DFT results

With r2SCAN with spin–orbit coupling, we obtain for orthorhombic ZrBiAgS₄ in Imma (remark: The undoped crystal's own electrons and holes change the coefficient by 10 μV/K or more up to 10¹⁸ per cm³ at 900 K, and the second set's often at heavier doping and lower temperature too. Those values hang on the gap, and on giving electrons and holes the same relaxation time. r2SCAN usually makes a gap too narrow. HSE06 gives these bands a gap of 1.32 eV) an intrinsic Seebeck coefficient at 600 K with DOS scattering of -274 μV K⁻¹ and an intrinsic Seebeck coefficient at 900 K with DOS scattering of -179 μV K⁻¹. Calculations on hexagonal ZnPdY in P6̄2m with r²SCAN yield a ΔSC of 0.41 meV, a relative width of the superconducting gap distribution of 28 %, a London penetration depth λL of 67 nm, a coherence length ξ of 120 nm, a phonon-enhanced Sommerfeld coefficient of 8.9 mJ/(K² mol of formula units) and a density of states at the Fermi level for both spins of 0.75 per eV per atom. Calculations on Cu(111) on Ni2Si(100) (Co2Si structure) with r2SCAN+rVV10 yield an interfacial work of separation of 3.36 J/m2, a work of adhesion (capped at twice the metal surface energy) of 3.36 J/m2, an equilibrium contact angle of 36 degrees and an interlayer distance at the interface of 1.63 Å. Calculations on CaLa2In3 in P-3m1 with r²SCAN yield a NN La–In separation of 3.33 Å and a NN Ca–In separation of 3.38 Å.